First-principles data

Task: estimate the r2SCAN result for the neutral oxygen vacancy (V$_{\mathrm{O}}$) in strontium aluminum oxide (Sr$_{3}$Al$_{4}$O$_{9}$) (space group P-1, no. 2) (2i site at (0.03, 0.81, 0.37), O-rich conditions).
Answer: E$_{f}$ (unrelaxed) 6.56 eV and variation of the total magnetic moment 0.0 μB

Q: What does r2SCAN give for the neutral palladium vacancy (V$_{\mathrm{Pd}}$) in La-Pd compound LaPd$_{5}$ (space group P6/mmm, no. 191) (2c position, (x, y, z) = (1/3, 2/3, 0), palladium-rich regime)?
A: The E$_{f}$ (unrelaxed) is 1.14 eV and the variation of the total magnetic moment is 0.0 μB.